DFT results

r²SCAN+rVV10 predicts that C₅N₅S₃Cl (P2₁/c) has a volume of the unit cell of 889.8 Å³ and a number of atoms in the cell of 56.